- AsFeNa (space group P4/nmm, tetragonal): DFT-PBEsol volume of the unit cell (Z = 2) 102.4 Å³
- Bi3O7Sn (space group C222_1, orthorhombic): MACE-MPA-0 (machine-learned potential) volume of the unit cell (Z = 4) 665.6 Å³